First-principles data

[r²SCAN] intermetallic Mg₄PdPt₂Ag (space group #166): average volume per atom = 16 A^3/atom
[vdW-DF2] Ba₂NCl (space group #166): average volume per atom = 30 A^3/atom